First-principles data

With DFT (r2SCAN), we obtain for Rb2HgF4 [I4/mmm] a m$_h$ (∥ ab) of 0.63 m0. With hybrid DFT (HSE06), we obtain for V$_5$Mo [#164] (+2.4% biaxial strain in the (0001) plane) a V/N of 13.7 Å^3/atom. With DFT (r2SCAN), we obtain for Nb$_2$RuB$_2$ [#127] an imaginary part of the dielectric constant due to interband transitions at 3 eV of 22 and an imaginary part of the dielectric constant due to interband transitions at 5 eV of 13. With DFT (r2SCAN), we obtain for a (01$\bar{1}$2)-oriented surface of ScW$_2$Mo [#156] a surface energy per unit area of 2.72 J/m^2.